Task: estimate the r²SCAN+rVV10 result for a (001)-oriented triclinic Tc2Se3S surface (space group P-1, No. 2).
Answer: surface ionization energy 5.53 eV

Q: What does r²SCAN+U give for a (001)-oriented alpha-MnMoO4 surface (top layer 2 O, then Mn, from the bulk band edges)?
A: The surface ionization energy is 6.42 eV.

Task: estimate the HSE06 result for a (100)-oriented double perovskite Ba2InSbO6 surface (top layer O, then 2 Ba, from the bulk band edges).
Answer: surface ionization energy 4.92 eV

Task: estimate the r2SCAN result for the (102) surface of TlAgZn2S4 (space group I-42m).
Answer: surface ionization energy 5.87 eV

Task: estimate the r²SCAN+rVV10 result for a (001)-oriented triclinic AgP15 surface (space group P-1, No. 2) (top layer P, then 2 P, 2 P, P and P, from the bulk band edges).
Answer: surface ionization energy 5.28 eV

Q: What does HSE06 give for a (110)-oriented orthorhombic Ga2NP surface (space group Pmc2_1, No. 26) (t_film = 9.1 Å)?
A: The surface ionization energy is 5.82 eV.

Task: estimate the r²SCAN+rVV10 result for a (01-18)-oriented rhombohedral CdZnTeSe surface (space group R3m, No. 160) (top layer half a plane of CdSe, then ZnTe, from the bulk band edges).
Answer: surface ionization energy 5.56 eV

Q: What does HSE06 give for a (001)-oriented triclinic Ba(AsF6)2 surface (space group P1, No. 1) (top layer F, then F and F, from the bulk band edges)?
A: The surface ionization energy is 12.48 eV.

Q: What does r²SCAN+U give for a (10-10)-oriented trigonal BaZnMnF6 surface (space group P312, No. 149) (top layer 2 F, then Zn, from the bulk band edges)?
A: The surface ionization energy is 6.14 eV.

Task: estimate the r²SCAN+rVV10 result for a (010)-oriented monoclinic PbAuF5 surface (space group C2/c, No. 15).
Answer: surface ionization energy 7.01 eV

Task: estimate the HSE06 result for a (11-20)-oriented rhombohedral ZnIn2SnO6 surface (space group R3, No. 146) (top layer O, then O, O and ZnIn2Sn, from the bulk band edges).
Answer: surface ionization energy 8.56 eV

Q: What does HSE06 give for a (112)-oriented triclinic Ag2CuAsO4 surface (space group P1, No. 1) (top layer half a plane of O, then O, O and O, from the bulk band edges)?
A: The surface ionization energy is 6.24 eV.